triclinic Ag2S2O7(010) (P-1), outermost layer O, subsurface O, from the bulk band edges | DFT-r2SCAN | surface ionisation energy 7.37 eV
tetragonal CdS2 (P-42_1m) | r2SCAN+rVV10 | crystal density 4.54 g cm⁻³ | ΔE vs. competing phases 113 meV per atom | energy of cohesion 2.91 eV atom⁻¹
tetragonal Cu2S (P4_32_12) | r2SCAN+SOC (remark: The undoped crystal's own electrons and holes change the coefficient by 10 μV/K or more up to 10¹⁹ per cm³ at 900 K, and the second set's often at heavier doping and lower temperature too. Those values, of which some even have their sign reversed, hang on the gap, and on giving electrons and holes the same relaxation time. r2SCAN usually makes a gap too narrow) | electrical conductivity per relaxation time σ/τ of the undoped material at 600 K 0.0019 ×10¹⁸ per Ω m s | electrical conductivity per relaxation time σ/τ of the undoped material at 900 K 0.059 ×10¹⁸ per Ω m s
monoclinic SnPb4Se5(100) (C2/m), 12.4 Å thick layer | DFT-r2SCAN | surface energy 0.36 J/m2
tetragonal AlIn4AgTe8 (P-42m), temperature: 600 K | r2SCAN+rVV10 | phonon thermal conductivity along the a axis 0.94 W/(m K) | lattice thermal conductivity κ_l in the b direction 0.94 W/(m K) | κ_lat (c axis) 0.53 W/(m K)
MoWN2 (P-6m2), at 20 GPa | DFT-PBEsol | density of states N(E) averaged over approximately E_F ± 0.4 eV 0.502 states/eV per atom
LuScN2 (Cmmm) | DFT-PBEsol | V/N 12.1 Å³ per atom
tetragonal IrRh (I4_1/amd) | DFT-r2SCAN | formation energy from the elements -0.03 eV atom⁻¹